First-principles data

- Cl1 O3 Rb1 in R3m: DFT-LDA conduction-band effective mass 1.22 m_0